Formula	Symmetry	System	Functional	Remark	Result
Nd(NO3)3·6H2O	P-1	-	r2SCAN+rVV10	-	nearest neighbours (H–O) 0.97 Å; nearest neighbours (N–O) 1.22 Å; nearest neighbours (Nd–O) 2.41 Å
MoN on BeTe(110)	-	-	r2SCAN with HSE06 band edges	this method failed a lab check: a barrier's change between two contacts on one III–V crystal; this method failed a lab check: a barrier's change between two nitrides or other such compounds on Si or Ge	electron barrier 1.57 eV; hole barrier 0.843 eV
Ba3 O6 W1	P-1	-	DFT (r2SCAN)	-	mean Bader basin volume (Ba) 24.6 Å³; mean Bader basin volume (W) 8.7 Å³; mean Bader basin volume (O) 15.2 Å³
Co2SeS3	P-3m1	-	r2SCAN+rVV10	-	wavelength (dip in reflectance) 690 nm; reflectance (dip in reflectance) 45 %
Ga1 Hf1 Mo1 O6	P42nm	-	r2SCAN+U	-	electrons per atom (filled shells, Mo 4d) 3.4; band centre from the valence band top (filled shells, Mo 4d) -4.10 eV; electrons per atom (filled shells, O 2p) 4.9; band centre from the valence band top (filled shells, O 2p) -3.12 eV
As1 Ba2 Bi1 Zn1	P21/m	-	r2SCAN+rVV10	-	electron density of states mass 0.76 m_e; effective density of conduction states at 300 K 1.6e+19 per cm³; distance to the next conduction band 0.00 eV; hole mass 0.18 m_e; hole density of states mass 0.33 m_e; effective density of valence states at 300 K 4.8e+18 per cm³
Mo1 O8 Si1 Y2	I-4	(001)-plane biaxial strain: +2.4%	DFT-PBEsol	without LO-TO splitting	highest zone-center phonon 856 cm-1
O1 Zr6	Pnma	-	DFT (r2SCAN)	-	volume 20.5 Å³/atom